Simulation summary

Q: What does r2SCAN give for RaSi$_{7}$P$_{10}$ (space group #1)?
A: The cell volume (18 atoms) is 376.7 Å³ and the volume per atom is 20.93 Å³.

Task: estimate the r2SCAN+SOC result for Au$_{3}$Cu$_{2}$ (space group #12).
Answer: cell volume 151.4 Å³ and number of atoms in the cell 10

Q: What does PBEsol give for TaP (space group #187)?
A: The cell volume (2 atoms) is 30.98 Å³.

Task: estimate the BEEF-vdW result for SrMg$_{2}$As$_{2}$ (space group #164).
Answer: cell volume 128.7 Å³ and number of atoms in the cell 5

Q: What does r2SCANh give for BaTi5O11 (space group P21/c)?
A: The cell volume (68 atoms) is 800.4 Å³.

Task: estimate the r2SCAN+rVV10 result for LaCr2AlO6 (space group R3) (remark: not the ground state).
Answer: cell volume (hexagonal axes, Z = 3) 320.6 Å³

Task: estimate the r2SCAN+rVV10 result for Sc$_{5}$Si$_{2}$Sb$_{2}$ (space group #64).
Answer: cell volume (Z = 4) 766.8 Å³

Q: What does r2SCAN+rVV10 give for SnMo$_{2}$O$_{7}$ (space group #14)?
A: The cell volume (80 atoms) is 931.2 Å³.

Q: What does B3LYP give for RbSb (space group #19)?
A: The cell volume is 745.6 Å³ and the number of formula units Z is 8.

Q: What does PBE give for TiRhAl$_{2}$ (space group #123)?
A: The cell volume is 59.93 Å³ and the number of atoms in the cell is 4.

Q: What does PBEsol give for La$_{2}$Ge$_{2}$Te (space group #166)?
A: The cell volume (hexagonal axes, 15 atoms) is 405.6 Å³.

Task: estimate the PET-OMAD-S (machine-learned potential) result for In3AlSb4 (space group P3m1).
Answer: cell volume 265.0 Å³, number of atoms in the cell 8 and volume per atom 33.13 Å³

Q: What does PBE give for InGaSnO$_{5}$ (space group #10)?
A: The cell volume is 428.0 Å³ and the number of atoms in the cell is 32.

Q: What does PET-MAD-S 1.6 (machine-learned potential) give for δ2-MoN?
A: The cell volume is 40.00 Å³ and the number of formula units Z is 2.

Q: What does r2SCAN+SOC give for Zr$_{6}$AgIn (space group #200)?
A: The cell volume (8 atoms) is 174.4 Å³ and the volume per atom is 21.80 Å³.

Q: What does PET-OMat-S (machine-learned potential) give for MnAsO$_{3}$ (space group #160)?
A: The cell volume (hexagonal axes) is 203.9 Å³ and the number of atoms in the cell is 15.

Q: What does MACE-MPA-0 (machine-learned potential) give for Na2SeO4 (space group Fddd)?
A: The cell volume is 822.1 Å³, the number of formula units Z is 8 and the volume per atom is 14.68 Å³.

Task: estimate the PBE result for Hf2RuNi (space group I4/mmm).
Answer: cell volume (Z = 2) 133.2 Å³

Q: What does optB88-vdW give for MgPtNiIn (space group F-43m)?
A: The cell volume (Z = 4) is 260.3 Å³ and the volume per atom is 16.27 Å³.

Task: estimate the PBE result for trigonal Te (space group #152).
Answer: cell volume (3 atoms) 103.4 Å³ and volume per atom 34.46 Å³

Task: estimate the SevenNet-l3i5 (machine-learned potential) result for NiPt (space group #164).
Answer: cell volume (4 atoms) 56.99 Å³

Task: estimate the r2SCAN result for Cu$_{7}$Au$_{4}$Ge (space group #2).
Answer: cell volume (12 atoms) 173.3 Å³

Q: What does r2SCAN give for BaSr$_{3}$Mg$_{2}$As$_{4}$ (space group #8)?
A: The cell volume is 598.0 Å³, the number of formula units Z is 2 and the volume per atom is 29.90 Å³.

Q: What does LDA give for ZrNbMoN3 (space group P6322)?
A: The cell volume is 128.1 Å³, the number of atoms in the cell is 12 and the volume per atom is 10.68 Å³.

Task: estimate the HSE06 result for TlAgF$_{2}$ (space group #225).
Answer: cell volume 263.5 Å³ and number of formula units Z 4

Task: estimate the MACE-MPA-0 (machine-learned potential) result for Pb$_{2}$ZnOsO$_{6}$ (space group #87).
Answer: cell volume (Z = 2) 261.0 Å³

Q: What does rVV10 give for Rb2Zn2H4ClF (space group I4/mmm)?
A: The cell volume is 316.5 Å³, the number of formula units Z is 2 and the volume per atom is 15.83 Å³.

Task: estimate the MACE-MPA-0 (machine-learned potential) result for BaCoTe2O8 (space group C2/m).
Answer: cell volume 416.5 Å³ and number of atoms in the cell 24

Q: What does r2SCAN give for CdSnZn2O4 (space group P2/m)?
A: The cell volume (8 atoms) is 97.19 Å³.

Task: estimate the PET-MAD-S 1.6+D3(BJ) (machine-learned potential) result for In3GaN4 (space group Pm).
Answer: cell volume (8 atoms) 114.5 Å³ and volume per atom 14.31 Å³

Task: estimate the r2SCANh result for RbKNb$_{2}$O$_{6}$ (space group #8).
Answer: cell volume 529.6 Å³ and number of formula units Z 4

Q: What does GFN1-xTB (tight binding) give for Ga$_{3}$AlP$_{3}$Sb (space group #8)?
A: The cell volume is 374.0 Å³ and the number of formula units Z is 2.